Formula; Space group; Theory; Remark; Net moment per formula unit [μB]
wolframite-type iron tungstate; -; PBEsol; other calculations of this phase find no net moment; 4.00
orthorhombic Hf2TaO2N3; Cmcm, No. 63; HSE06; -; 0.00
rhombohedral calcium selenite; R3c, No. 161; r²SCAN+U; -; 0.00
triclinic Na2SbAsTe4; P1, No. 1; r2SCAN; -; 0.00
orthorhombic Mg2RhPd; Pmma, No. 51; r2SCAN; -; 0.00
tetragonal NbFeZn2; P4/mmm, No. 123; PBE; another spin order may be lower; 2.42
triclinic TlAg23S8F8; P1, No. 1; r2SCAN; -; 0.00
Co2TeO6; R-3; r²SCAN+U+rVV10; -; 0.00
rhombohedral CsYSe2; R-3m, No. 166; r2SCAN; -; 0.00
SrMnO2(SO4); P-1; r²SCAN+U; -; 0.00
orthorhombic Cd2OS; Pna21, No. 33; HSE06; -; 0.00
IrCo2NiGa4; R-3m; HISS; other calculations of this phase find no net moment; 2.73
V4O7; P-1; r2SCAN; -; 6.00
rhombohedral Bi2SbAs; R3m, No. 160; r²SCAN+rVV10; -; 0.00
orthorhombic ThRh5As2; Immm, No. 71; r2SCAN; -; 0.00
monoclinic Li4RhHfO6; C2, No. 5; r2SCAN; -; 1.00
cubic Cu3CdTi4O12; Im-3, No. 204; PBE0; in its own antiferromagnetic order; 0.00
Ge5P6Se5; Pm; r²SCAN+rVV10; -; 0.00
Cu6GaO8; Fm-3m; r²SCANh; the magnetic order is undecided; 1.00
tetragonal Th3Ni2B2C3; I4/mmm, No. 139; r2SCAN; -; 0.00
NbSeBr3; P2/c; r²SCAN+D4; -; 0.00
tetragonal Ba2Cu2CoO2Se2; I4/mmm, No. 139; PBEsol; another spin order may be lower; 2.08
orthorhombic LiFeZrO4; Imma, No. 74; PBE+U; -; 0.00
rhombohedral AgVTe2; R-3m, No. 166; SCAN; not the ground state; 2.11
Cs2AuSn; I-42m; r2SCAN; -; 0.00
tetragonal LiCaO; P42/mmc, No. 131; r2SCAN; -; 0.85
orthorhombic La2AlSi3; Imm2, No. 44; r2SCAN; -; 0.00
NaVF3; Imma; HSEsol; other calculations of this phase find no net moment; 3.0
LaSb2O4Cl; P4/mmm; LDA; -; 0.00
Sb2SiS5; P21/c; r²SCAN+rVV10; -; 0.00
PtPoO4; C2/m; r²SCAN+rVV10; -; 0.00
tetragonal Sr4Bi2O; I4mm, No. 107; r²SCAN+rVV10; -; 0.00